Simulation summary

| Compound | Symmetry | Theory | Volume [Å³ per atom] |
|---|---|---|---|
| Hg2Ga(BC4N4)3(CN)4 | P3m1 | HSE06+D3 | 17.5 |